When Sn2Cr in P6_222 is calculated with DFT-r2SCAN, the unit cell volume is 201.9 Å³ and the number of formula units Z is 3.